Simulation summary

formula & space group & theory & theoretical E_gap [eV] \\
\hline
BaBeGeO4 & P3, No. 143 & DFT (r2SCAN) & 4.28 \\
palmierite-type O8P2Sr3 & - & DD-r2SCANH with spin-orbit coupling & 9.47 \\
LiRh2Sn & F-43m, No. 216 & DFT (r2SCAN) & 0.00 \\
MgNa2Sn & P6_3/mmc, No. 194 & DFT (r2SCAN) & 0.16 \\